## Cu<sub>2</sub>Al<sub>3</sub> (space group P-3m1, No. 164)
SevenNet-l3i5 (machine-learned potential) results
unit-cell volume: 74.61 Å³
number of atoms in the cell: 5
volume per atom: 14.92 Å³

## Mn<sub>3</sub>P<sub>2</sub>O<sub>10</sub> (space group P2<sub>1</sub>/c, No. 14)
PBE+U results
unit cell volume (Z = 2): 355.5 Å³